compound	symmetry	theory	result
YCo2In	Pmma	r²SCAN	In 5p PDOS per atom integrated over occupied states 2.4; barycentre of the filled part of the In 5p band referenced to the Fermi energy -2.74 eV
L21 InAu2Sm	-	r²SCAN	Sm 5d PDOS per atom integrated over occupied states 2.4; barycentre of the filled part of the Sm 5d band referenced to the Fermi energy -2.90 eV; Au 5d PDOS per atom integrated over occupied states 9.6; barycentre of the filled part of the Au 5d band referenced to the Fermi energy -4.70 eV; In 5s PDOS per atom integrated over occupied states 1.3; barycentre of the filled part of the In 5s band referenced to the Fermi energy -5.74 eV
NiPtCrO6	P-31c	r2SCAN+U	O 2p PDOS per atom integrated over occupied states 4.8; barycentre of the filled part of the O 2p band referenced to the Fermi energy -3.73 eV
V6NiIr	Pm-3	r²SCAN	V 3d PDOS per atom integrated over occupied states 4.0; barycentre of the filled part of the V 3d band referenced to the Fermi energy -1.90 eV; Ni 3d PDOS per atom integrated over occupied states 8.7; barycentre of the filled part of the Ni 3d band referenced to the Fermi energy -2.68 eV; Ir 5d PDOS per atom integrated over occupied states 7.8; barycentre of the filled part of the Ir 5d band referenced to the Fermi energy -4.18 eV
ZnCu2Ba	No. 160	r²SCAN	Ba 5p PDOS per atom integrated over occupied states 6.0; barycentre of the filled part of the Ba 5p band referenced to the Fermi energy -14.28 eV; Cu 3d PDOS per atom integrated over occupied states 9.8; barycentre of the filled part of the Cu 3d band referenced to the Fermi energy -3.07 eV; Zn 3d PDOS per atom integrated over occupied states 10; barycentre of the filled part of the Zn 3d band referenced to the Fermi energy -7.55 eV
Pt7La3Si4	No. 12	r²SCAN	Si 3p PDOS per atom integrated over occupied states 2.8; barycentre of the filled part of the Si 3p band referenced to the Fermi energy -4.01 eV
Zn3CuZr3	No. 44	r²SCAN	Zr 4d PDOS per atom integrated over occupied states 3.4; barycentre of the filled part of the Zr 4d band referenced to the Fermi energy -1.65 eV; Cu 3d PDOS per atom integrated over occupied states 9.7; barycentre of the filled part of the Cu 3d band referenced to the Fermi energy -3.31 eV; Zn 3d PDOS per atom integrated over occupied states 9.9; barycentre of the filled part of the Zn 3d band referenced to the Fermi energy -7.22 eV
Co3Ta2Si	No. 194	r²SCAN	Ta 5d PDOS per atom integrated over occupied states 4.1; barycentre of the filled part of the Ta 5d band referenced to the Fermi energy -2.87 eV; Co 3d PDOS per atom integrated over occupied states 7.9; barycentre of the filled part of the Co 3d band referenced to the Fermi energy -2.14 eV; Si 3p PDOS per atom integrated over occupied states 3.1; barycentre of the filled part of the Si 3p band referenced to the Fermi energy -4.58 eV
Y6MgIn5	Cmmm	r²SCAN	Y 4d PDOS per atom integrated over occupied states 2.2; barycentre of the filled part of the Y 4d band referenced to the Fermi energy -1.84 eV; In 5s PDOS per atom integrated over occupied states 1.2; barycentre of the filled part of the In 5s band referenced to the Fermi energy -5.90 eV; In 5p PDOS per atom integrated over occupied states 2.3; barycentre of the filled part of the In 5p band referenced to the Fermi energy -2.12 eV
FePt2Ge	No. 69	r²SCAN	Pt 5d PDOS per atom integrated over occupied states 9.0; barycentre of the filled part of the Pt 5d band referenced to the Fermi energy -3.99 eV; Fe 3d PDOS per atom integrated over occupied states 6.6; barycentre of the filled part of the Fe 3d band referenced to the Fermi energy -3.25 eV; Ge 4s PDOS per atom integrated over occupied states 1.5; barycentre of the filled part of the Ge 4s band referenced to the Fermi energy -9.80 eV
InPtF7	No. 14	r²SCAN	Pt 5d PDOS per atom integrated over occupied states 7.3; VBM-referenced center of mass of the occupied Pt 5d partial DOS -3.15 eV; In 5s PDOS per atom integrated over occupied states 0.4; VBM-referenced center of mass of the occupied In 5s partial DOS -6.38 eV; In 5p PDOS per atom integrated over occupied states 0.5; VBM-referenced center of mass of the occupied In 5p partial DOS -4.74 eV
β-ZnCePO	-	r²SCAN	P 3p PDOS per atom integrated over occupied states 4.5; VBM-referenced center of mass of the occupied P 3p partial DOS -3.52 eV; O 2p PDOS per atom integrated over occupied states 4.7; VBM-referenced center of mass of the occupied O 2p partial DOS -4.79 eV
Ga2AgCu2Sc	No. 164	r²SCAN	Ga 4s PDOS per atom integrated over occupied states 1.4; barycentre of the filled part of the Ga 4s band referenced to the Fermi energy -6.73 eV; Ga 4p PDOS per atom integrated over occupied states 2.7; barycentre of the filled part of the Ga 4p band referenced to the Fermi energy -3.11 eV
Au2CuRhBa8	No. 10	r²SCAN	Au 5d PDOS per atom integrated over occupied states 9.8; barycentre of the filled part of the Au 5d band referenced to the Fermi energy -4.89 eV
InZnPtSc	No. 216	r²SCAN	Sc 3d PDOS per atom integrated over occupied states 2.1; barycentre of the filled part of the Sc 3d band referenced to the Fermi energy -2.23 eV; Pt 5d PDOS per atom integrated over occupied states 9.1; barycentre of the filled part of the Pt 5d band referenced to the Fermi energy -3.45 eV; Zn 3d PDOS per atom integrated over occupied states 10; barycentre of the filled part of the Zn 3d band referenced to the Fermi energy -7.85 eV
Mo3Mn8Ir	P3m1	r²SCAN	Mo 4d PDOS per atom integrated over occupied states 5.4; barycentre of the filled part of the Mo 4d band referenced to the Fermi energy -2.38 eV; Mn 3d PDOS per atom integrated over occupied states 5.7; barycentre of the filled part of the Mn 3d band referenced to the Fermi energy -2.80 eV; Ir 5d PDOS per atom integrated over occupied states 8.0; barycentre of the filled part of the Ir 5d band referenced to the Fermi energy -3.32 eV
Sn2BiSb	R-3m	r2SCAN+rVV10	Bi 6p PDOS per atom integrated over occupied states 3.2; barycentre of the filled part of the Bi 6p band referenced to the Fermi energy -2.71 eV; Sb 5s PDOS per atom integrated over occupied states 1.7; barycentre of the filled part of the Sb 5s band referenced to the Fermi energy -9.21 eV; Sb 5p PDOS per atom integrated over occupied states 3.3; barycentre of the filled part of the Sb 5p band referenced to the Fermi energy -3.02 eV
MnAgAs2O7	No. 5	r2SCAN+U	As 4p PDOS per atom integrated over occupied states 1.2; VBM-referenced center of mass of the occupied As 4p partial DOS -6.29 eV; O 2p PDOS per atom integrated over occupied states 5.0; VBM-referenced center of mass of the occupied O 2p partial DOS -4.08 eV
CdPtP2O8	No. 12	r²SCAN	O 2p PDOS per atom integrated over occupied states 5.0; VBM-referenced center of mass of the occupied O 2p partial DOS -3.84 eV
CaBa2H6	No. 164	r²SCAN	Ba 5p PDOS per atom integrated over occupied states 6.0; VBM-referenced center of mass of the occupied Ba 5p partial DOS -12.46 eV; H 1s PDOS per atom integrated over occupied states 1.6; VBM-referenced center of mass of the occupied H 1s partial DOS -1.89 eV
C28H26N2Te2	No. 2	r2SCAN+rVV10	C 2p PDOS per atom integrated over occupied states 2.9; VBM-referenced center of mass of the occupied C 2p partial DOS -5.19 eV; H 1s PDOS per atom integrated over occupied states 0.7; VBM-referenced center of mass of the occupied H 1s partial DOS -5.88 eV; N 2p PDOS per atom integrated over occupied states 3.2; VBM-referenced center of mass of the occupied N 2p partial DOS -5.28 eV
YLaGe3	No. 63	r²SCAN	Ge 4s PDOS per atom integrated over occupied states 1.3; barycentre of the filled part of the Ge 4s band referenced to the Fermi energy -8.79 eV; Ge 4p PDOS per atom integrated over occupied states 2.8; barycentre of the filled part of the Ge 4p band referenced to the Fermi energy -3.05 eV
La3Ni6P5	Pmmn	r²SCAN	La 5d PDOS per atom integrated over occupied states 2.4; La 4f PDOS per atom integrated over occupied states 0.2; barycentre of the filled part of the La 4f band referenced to the Fermi energy -2.09 eV; Ni 3d PDOS per atom integrated over occupied states 8.9; barycentre of the filled part of the Ni 3d band referenced to the Fermi energy -2.06 eV; P 3p PDOS per atom integrated over occupied states 3.8
La7SbBr12	R-3	r2SCAN+rVV10	La 5d PDOS per atom integrated over occupied states 1.9; barycentre of the filled part of the La 5d band referenced to the Fermi energy -3.29 eV; La 4f PDOS per atom integrated over occupied states 0.2; barycentre of the filled part of the La 4f band referenced to the Fermi energy -2.95 eV; Sb 5s PDOS per atom integrated over occupied states 1.3; barycentre of the filled part of the Sb 5s band referenced to the Fermi energy -9.49 eV